Q: What does r2SCAN + SOC give for monoclinic Y4MgSe7 [#8] (remark: The undoped crystal's own electrons and holes change the coefficient by 10 μV/K or more up to 10¹⁸ per cm³ at 900 K, and the second set's often at heavier doping and lower temperature too. Those values hang on the gap, and on giving electrons and holes the same relaxation time. r2SCAN usually makes a gap too narrow. HSE06 gives these bands a gap of 1.31 eV)?
A: The intrinsic S(600 K) along the σ_max axis is -676 μV/K, the intrinsic S(900 K) along the σ_max axis is -468 μV/K, the undoped Seebeck coefficient along the second-best conducting direction at 600 K is 879 μV/K, the undoped Seebeck coefficient along the second-best conducting direction at 900 K is 661 μV/K, the thermopower S at 600 K (undoped, direction of third-highest electrical conductivity) is -206 μV/K and the thermopower S at 900 K (undoped, direction of third-highest electrical conductivity) is -153 μV/K.

Q: What does r2SCAN + SOC give for tetragonal Co2NiZn [#99]?
A: The orbital moment per Ni atom (M ∥ c) is 0.031 μB and the orbital moment per Ni atom (M ∥ a) is 0.032 μB.

Q: What does r2SCAN+rVV10 with HSE06 band edges give for P-31m SrSb2O6 (10-11) with a P4_2/mnm MoO2 (100) overlayer (remark: this method failed a lab check: a barrier's change between two metals on one substrate)?
A: The barrier height Φ_Bn is 1.37 eV and the barrier height Φ_Bp is 3.49 eV.

Q: What does r2SCAN+rVV10 give for triclinic C18H34MnN4O14 [#2]?
A: The conduction-band density-of-states effective mass is 6.1 m_0, the effective density of states for electrons at room temperature is 3.8e+20 cm⁻³, the energy separation to the next conduction band of the same spin is 0.20 eV, the separation between the spin-up and spin-down conduction band minima is 0.00 eV, the effective hole mass for density of states calculations is 11 m_0 and the N_v at room temperature is 9.2e+20 cm⁻³.